Calculated properties

compound & space group & functional & remark & formation energy [eV per atom] \\
\hline
Fe4CoPdAu2 & I4/mmm, tetragonal & r2SCAN & doubtful: it includes the strain energy of another functional's geometry & 0.06 \\